Calculated properties

Formula	Space group	System	experiment	Method	Remark	Result
(001)-oriented FeB-type ThSi surface	-	terminated by ThSi over ThSi	-	DFT (r2SCAN)	-	surface energy 1.1 J/m²
(311)-oriented SnTl2I6 surface	Fm-3m, no. 225	-	-	DFT (r2SCAN)	perhaps lowered by a distortion	surface energy 0.0 J/m²
CuAu-I ordered In0.5Ga0.5As	P-4m2, no. 115	electron carriers	-	r²SCAN with spin–orbit coupling	The undoped crystal's own electrons and holes change the coefficient by 10 μV/K or more up to 10¹⁸ per cm³ at 900 K, and the second set's often at heavier doping and lower temperature too. Those values hang on the gap, and on giving electrons and holes the same relaxation time. r2SCAN usually makes a gap too narrow. HSE06 gives these bands a gap of 0.59 eV	peak τ-scaled power factor σS²/τ at 300 K 0.62 ×10¹⁰ W/(m K² s); peak τ-scaled power factor σS²/τ at 600 K 2.8 ×10¹⁰ W/(m K² s); peak τ-scaled power factor σS²/τ at 900 K 8.7 ×10¹⁰ W/(m K² s)
Al2Sr3As4	C2/c, no. 15	neutral aluminum-site vacancy, Al-rich limit	-	r²SCAN+rVV10	-	formation energy before geometry optimization 4.22 eV; change in total magnetization 1 μ_B
YBaTe2	R-3m, no. 166	-	-	r²SCAN+rVV10	-	mean energy of the filled tellurium 5p states measured from the Fermi level -3.97 eV
zeolite SSZ-24 (SiO2)	P6/mcc, no. 192	-	SiO2 (amorphous): electronic permittivity 2.1; SiO2 (amorphous, fused quartz): refractive index 1.46 (visible); SiO2 (quartz (amethyst), P3121): size of the birefringence 0.009 (single crystal)	r²SCAN shifted to the HSE06 gap	-	static index of refraction (electronic only) 1.36; ε_∞ 1.84; 589 nm refractive index 1.36; double refraction at long wavelengths 0.001; Δn at 589 nm 0.001; Abbe coefficient 87
SnRuLa3	P-1, no. 2	119Sn Mössbauer spectroscopy	-	DFT (r2SCAN)	-	chemical isomer shift of tin relative to SnO2 or CaSnO3 1.83 mm/s; tin quadrupole splitting Δ -0.50 mm/s; principal component of the electric field gradient at the tin site 5.86 ×10²¹ V/m²; asymmetry parameter of the electric field gradient at Sn 0.39
AuLaBaTe3	P21/m, no. 11	-	-	r²SCAN+rVV10	-	average Bader charge of Ba 1.41 e; average Bader charge of La 1.73 e; average Bader charge of Au -0.32 e; average Bader charge of Te -0.94 e
ordered Cs0.8Rb0.2I	Immm, no. 71	-	-	r²SCAN+rVV10	-	minimum rubidium–iodine bond distance d_min 3.68 angstrom; minimum cesium–iodine bond distance d_min 3.80 angstrom
RaIF	P4/nmm, no. 129	-	-	hybrid DFT (HSE06)	-	theoretical minimum direct band gap 5.20 eV; theoretical band gap including spin-orbit coupling 4.79 eV; theoretical min. direct gap (incl. SOC) 4.79 eV
ZnCu2F8	P21/c, no. 14	-	-	DFT (r2SCAN)	without LO-TO splitting	highest optical phonon frequency at Γ 698 1/cm
W2ZrC	P63/mmc, no. 194	-	-	PET-OMat-S (machine-learned potential)	-	G_VRH 66.43 GPa; Hill-averaged Young's modulus 179.2 GPa; elastic stiffness coefficient c11 314.8 GPa; elastic stiffness coefficient c12 147.6 GPa; elastic stiffness coefficient c13 121.7 GPa; elastic stiffness coefficient c33 363.7 GPa
Ni10YLa	Pmmm, no. 47	-	-	DFT (r2SCAN)	-	single-crystal elastic constant C44 58.4 GPa; single-crystal elastic constant C55 71.7 GPa; single-crystal elastic constant C66 72.2 GPa
AgAuGa4	P4/mmm	-	-	DFT (r2SCAN)	-	density of states at the Fermi energy 0.29 per eV per atom
In2SrO4	Pnma, no. 62	-	band gap 3.6 eV (tunnel structure)	hybrid DFT (HSE06)	-	theoretical energy gap 3.5 eV
Cu2Mn3TiS8	R-3m	-	-	r²SCAN with spin–orbit coupling	-	orbital moment of Cu for c-axis magnetisation 0.013 μ_B; orbital moment of Ti for c-axis magnetisation -0.005 μ_B; m_L(Cu) with spins along the a direction 0.012 μ_B; m_L(Ti) with spins along the a direction -0.006 μ_B